{"formula": "AuCoNa₄O₅", "sg": "#63", "xc": "HSE", "calculated direct band gap [eV]": 3.86, "calculated band gap including spin-orbit coupling [eV]": 3.81}